Computed values

r²SCAN gives MgCd$_2$Hg$_2$Te$_5$ [C2/m] a volume of the conventional unit cell (20 atoms) of 562.9 Å³.

MACE-MPA-0 (machine-learned potential) gives TaNb$_5$ [F$\bar{4}$3m] a unit-cell volume of 452.8 Å³ and a number of atoms in the cell of 24.